| Crystal | Symmetry | Case | Functional | Ru-site substitutional solution enthalpy of Hf [eV] | Enthalpy of solution of Hf substituting for Ru at the solubility limit [eV] | Relaxation volume of Hf on the Ru site [Å3] | Binding energy E_bind of the Hf–vacancy pair (Hf on the Ru sublattice) [eV] |
|---|---|---|---|---|---|---|---|
| orthorhombic RuB2 | No. 59 | Hf at infinite dilution | r2SCAN | -0.78 | 2.43 | 4.9 | 0.14 |